compound & space group & method & result \\
\hline
D022 VAl$_{3}$ & No. 139 & MACE-MPA-0 (machine-learned potential) & cell volume (8 atoms) 113.8 Å³ \\
TaCuAl & Imma & GAM & cell volume 175.2 Å³; number of formula units Z 4 \\
Ga5As4Sb & Imm2 & PBEsol & cell volume (20 atoms) 475.1 Å³; volume per atom 23.75 Å³ \\
VPt & P4/nmm & WC & cell volume 57.22 Å³; number of formula units Z 2; volume per atom 14.31 Å³ \\